Simulation summary

When Pd4Se (space group P-421c) is calculated with SCAN+rVV10, the density of states within about 0.2 eV of the Fermi level is 0.436 states/eV per atom.

We ran vdW-DF3-opt2 on a (010) slab of Sc2IrCoGa4 intermetallic (space group Amm2, No. 38) (10.2 Å film) and found that its density of states within about 0.2 eV of the Fermi level is 0.784 states/eV per atom.

When Mg2Pt4B (magnesium platinum boride) (space group Cmmm, No. 65) (-1% biaxial strain in the (001) plane) is calculated with PBEsol, the density of states within about 0.2 eV of the Fermi level is 0.297 states/eV per atom, the energy relative to the unstrained cell is 3.520 meV/atom and the mean in-plane stress, positive in tension is -3.921 GPa.

We ran HSE06 on In2Te (indium telluride) (space group Cmcm, No. 63) (at 2 GPa) and found that its density of states within about 0.2 eV of the Fermi level is 0.265 states/eV per atom.

When Rh2CuGe (rhodium copper germanide) (space group Fm-3m, No. 225) is calculated with optB86b-vdW, the density of states within about 0.2 eV of the Fermi level is 0.392 states/eV per atom and the mean Fermi velocity is 5.116 10⁵ m/s.

When a (010) slab of WInO4 (tungsten indium oxide) (space group Cmmm, No. 65) (3.5 Å film) is calculated with HSEsol, the density of states within about 0.2 eV of the Fermi level is 0.480 states/eV per atom.

When Au5Sn (space group R32) (+0.75% uniaxial strain along [0001]) is calculated with HISS, the density of states within about 0.2 eV of the Fermi level is 0.195 states/eV per atom.

We ran HISS on Ti2PtPd intermetallic (space group Cmmm, No. 65) and found that its density of states within about 0.2 eV of the Fermi level is 0.812 states/eV per atom and its mean Fermi velocity is 4.339 10⁵ m/s.

We ran rSCAN on HfRhPtPd intermetallic (space group Pmmm, No. 47) and found that its density of states within about 0.2 eV of the Fermi level is 0.735 states/eV per atom and its mean Fermi velocity is 3.424 10⁵ m/s.

When BaSrPt2Sn6 intermetallic (space group Amm2, No. 38) is calculated with r2SCAN+SOC (remark: doubtful), the density of states within about 0.2 eV of the Fermi level is 0.377 states/eV per atom.

When Sc2InN (scandium indium nitride) (space group P63/mmc, No. 194) is calculated with PBEsol, the density of states within about 0.2 eV of the Fermi level is 0.555 states/eV per atom, the shear modulus (Hill average) is 70.98 GPa, the Young's modulus (Hill average) is 174.7 GPa, the elastic constant C11 is 214.9 GPa, the elastic constant C12 is 67.53 GPa and the elastic constant C13 is 49.76 GPa.

We ran HSE06 on a (100) slab of YTi2Al4 intermetallic (space group I4/mmm, No. 139) (10.3 Å film) and found that its density of states within about 0.2 eV of the Fermi level is 0.699 states/eV per atom.

We ran TM on In2GaAs3 (indium gallium arsenide) (space group I4/mmm, No. 139) and found that its density of states within about 0.2 eV of the Fermi level is 0.539 states/eV per atom.

We ran PBEsol on LaFeCuAl5 intermetallic (space group Imm2, No. 44) (+6.75% shear strain between [001] and [010]) and found that its density of states within about 0.2 eV of the Fermi level is 0.507 states/eV per atom, its energy relative to the unstrained cell is 12.43 meV/atom and its shear stress is 3.429 GPa.

We ran PBEsol on GdNiMg4Ge2 (gadolinium nickel magnesium germanide) (space group R-3m, No. 166) (on the lattice of GdNiAl4Ge2) and found that its density of states within about 0.2 eV of the Fermi level is 0.434 states/eV per atom, its spin polarisation near the Fermi level is 2.70 % and its largest spin moment on one atom is 6.797 μB.

We ran PBEsol on VWC (vanadium tungsten carbide) (space group P31m, No. 157) and found that its density of states within about 0.2 eV of the Fermi level is 0.537 states/eV per atom, its shear modulus (Hill average) is 161.8 GPa, its Young's modulus (Hill average) is 413.7 GPa, its elastic constant C11 is 519.6 GPa, its elastic constant C12 is 199.7 GPa and its elastic constant C13 is 217.9 GPa.

When 1T-VSe2 (+1.6% biaxial strain in the (0001) plane) is calculated with r2SCAN+D3(BJ), the density of states within about 0.2 eV of the Fermi level is 0.556 states/eV per atom, the mean Fermi velocity is 1.812 10⁵ m/s, the spin polarisation near the Fermi level is 82.40 %, the largest spin moment on one atom is 1.337 μB, the energy relative to the unstrained cell is 4.161 meV/atom and the mean in-plane stress, positive in tension is 1.928 GPa.

When Ni2Ge (nickel germanide) (space group P63/mmc, No. 194) is calculated with r2SCAN, the density of states within about 0.2 eV of the Fermi level is 0.591 states/eV per atom.

When antiperovskite Lu3AlC (space group Pm-3m) is calculated with LAK, the density of states within about 0.2 eV of the Fermi level is 0.106 states/eV per atom.

When Ir2PtAl3 intermetallic (space group P4/mmm, No. 123) is calculated with mBEEF, the density of states within about 0.2 eV of the Fermi level is 0.203 states/eV per atom.

When Fe2PtAl3 (space group P4/mmm) (+2% uniaxial strain along [100], other dimensions held) is calculated with HSEsol, the density of states within about 0.2 eV of the Fermi level is 0.247 states/eV per atom, the spin polarisation near the Fermi level is -15.11 % and the largest spin moment on one atom is 2.537 μB.

We ran r2SCAN on FeCo2Ni2 intermetallic (space group R3m, No. 160) and found that its density of states within about 0.2 eV of the Fermi level is 0.981 states/eV per atom, its spin polarisation near the Fermi level is -73.57 % and its largest spin moment on one atom is 2.761 μB.

We ran rSCAN on ScTa5 intermetallic (space group Cmmm, No. 65) (on the lattice of ScMo5) and found that its density of states within about 0.2 eV of the Fermi level is 1.322 states/eV per atom.

When a (101) slab of Ti5AlSb2 (titanium aluminum antimonide) (space group I4/mcm, No. 140) (11.5 Å film) is calculated with r2SCAN, the density of states within about 0.2 eV of the Fermi level is 1.004 states/eV per atom.

We ran AM05 on In3Al2N3P2 (space group R3m, No. 160) and found that its density of states within about 0.2 eV of the Fermi level is 0.064 states/eV per atom.

When Zr2NbMn2 (space group Immm) is calculated with r2SCAN, the density of states within about 0.2 eV of the Fermi level is 0.793 states/eV per atom, the shear modulus (Hill average) is 53.40 GPa, the Young's modulus (Hill average) is 143.8 GPa, the Poisson's ratio (Hill average) is 0.346, the longitudinal speed of sound in a polycrystal is 5.530 km/s and the transverse speed of sound in a polycrystal is 2.681 km/s.

When Ag2In2Sb (silver indium antimonide) (space group P-3m1, No. 164) is calculated with HSE06, the density of states within about 0.2 eV of the Fermi level is 0.415 states/eV per atom.

When Y2SbTe (space group R3m, No. 160) is calculated with PBEsol, the density of states within about 0.2 eV of the Fermi level is 0.607 states/eV per atom, the mean Fermi velocity is 3.526 10⁵ m/s, the shear modulus (Hill average) is 35.21 GPa, the Young's modulus (Hill average) is 89.39 GPa, the elastic constant C11 is 97.53 GPa and the elastic constant C12 is 39.03 GPa.

We ran rMS-RPBEl on Sn2S3Te (space group P3m1) and found that its density of states within about 0.2 eV of the Fermi level is 0.243 states/eV per atom.

When RuPtO4 (ruthenium platinum oxide) (space group Cmmm, No. 65) (at 2 GPa) is calculated with WC, the density of states within about 0.2 eV of the Fermi level is 0.626 states/eV per atom.

When Zr2W2N3 (zirconium tungsten nitride) (space group C2/m, No. 12) (+1.6% uniaxial strain along [100], other dimensions held) is calculated with BLYP, the density of states within about 0.2 eV of the Fermi level is 0.258 states/eV per atom.

We ran HSE06 on CuInSn intermetallic (space group P63mc, No. 186) and found that its density of states within about 0.2 eV of the Fermi level is 0.381 states/eV per atom.